First-principles data

## Cu1 Nb1 Rh2 (P4/mmm)
DFT (PBEsol) results
unit cell volume (4 atoms): 55.25 Å³
volume per atom: 13.81 Å³

## Cs2 F6 Mn1 (Fm3̄m)
r2SCAN+U results
unit cell volume: 715.7 Å³
number of atoms in the cell: 36

## O5 Pd2 Si1 Zn1 (P222₁)
DFT (r2SCAN) results
unit cell volume: 884.2 Å³
number of formula units Z: 8
volume per atom: 12.28 Å³

## Co1 Cu2 Mo1 (P4/mmm)
DFT (PBEsol) results
unit cell volume: 48.73 Å³
number of atoms in the cell: 4

## Nb6 W1 Zn1 (I4/mmm)
PET-OMat-S (machine-learned potential) results
unit cell volume: 282.3 Å³
number of formula units Z: 2

## Pt2B (P63/mmc)
rev-vdW-DF2 results
unit cell volume (Z = 2): 77.10 Å³

## Hf1 O2 Pb1 S1 (P4/mmm)
DFT (PBE) results
unit cell volume (Z = 1): 88.13 Å³
volume per atom: 17.63 Å³

## Ag1 B2 Co1 Y1 (I4̄m2)
DFT (PBEsol) results
unit cell volume: 123.2 Å³
number of formula units Z: 2

## Hf2 In1 N1 (R3m)
DFT (PBEsol) results
unit cell volume (hexagonal axes, Z = 3): 197.2 Å³

## MgPt5P (P4/mmm)
OFR2 results
unit cell volume (7 atoms): 105.4 Å³
volume per atom: 15.05 Å³

## Mg3Ti4Al (P4/mmm)
mBEEF results
unit cell volume: 142.6 Å³
number of formula units Z: 1
volume per atom: 17.83 Å³

## Si4 Ti1 Zr1 (P2/c)
PET-MAD-S 1.6 (machine-learned potential) results
unit cell volume: 183.7 Å³
number of formula units Z: 2

## Ag1 I1 In1 P1 (R3m)
PET-OMat-S (machine-learned potential) results
unit cell volume (hexagonal axes): 304.8 Å³
number of formula units Z: 3

## C1 Ta4 (I4₁/amd)
PET-OMAD-S (machine-learned potential) results
unit cell volume (Z = 4): 306.7 Å³

## Cu (Fm-3m)
DFT (PBEsol) results
unit cell volume (4 atoms): 45.74 Å³

## Ag3 Al2 Ba1 (P6/mmm)
r2SCAN+rVV10 results
unit cell volume: 128.8 Å³
number of atoms in the cell: 6

## O9 Sr3 Ti2 Zr1 (P3̄m1)
PET-OMAD-S+D3(BJ) (machine-learned potential) results
unit cell volume (Z = 1): 183.8 Å³
volume per atom: 12.25 Å³

## As2 Au2 Bi1 Pd2 Sb1 Sr2 (Imma)
HSEsol results
unit cell volume (Z = 4): 906.6 Å³

## double perovskite Sm₂NiMnO₆
r2SCAN+U results
unit cell volume: 224.4 Å³
number of formula units Z: 2

## Mg1 O6 P3 Rb1 (R3)
DFT (LDA) results
unit cell volume (hexagonal axes, 33 atoms): 508.7 Å³
volume per atom: 15.42 Å³

## Nb1 Zn3 Zr2 (P4/mmm)
SOGGA results
unit cell volume (6 atoms): 101.7 Å³

## stannite Cu₂ZnGeSe₄ (I4̄2m)
PBE+D3 results
unit cell volume: 346.2 Å³
number of formula units Z: 2
volume per atom: 21.64 Å³

## Ir1 La1 Si3 (I4mm)
DFT (r2SCAN) results
unit cell volume: 181.4 Å³
number of formula units Z: 2

## Al2 Hg1 O4 (P2₁2₁2₁)
DFT (r2SCAN) results
unit cell volume: 371.0 Å³
number of atoms in the cell: 28